| formula | space group | theory | remark | total spin moment [μB/formula unit] |
|---|---|---|---|---|
| trigonal W₄P₄Se₅S₆ | P3 | r²SCAN+rVV10 | - | 0.00 |
| monoclinic LiAg₂F₆ | C2/c | DFT (r2SCAN) | - | 0.00 |
| NaNiF3 | Pnma | DFT (r2SCAN) | - | 0.00 |
| cubic LuCu₅ | - | DFT (r2SCAN) | - | 0.00 |
| SrLaNI2 | C2/m | r²SCAN+rVV10 | - | 0.00 |
| monoclinic Cd₂Ge₃TeS₅ | Cc | DFT (r2SCAN) | - | 0.00 |
| hexagonal CoAg | P-6m2 | revPBE | another spin order may be lower | 1.80 |
| scheelite-type praseodymium(III) arsenate | - | HISS | other calculations of this phase find no net moment | 2.00 |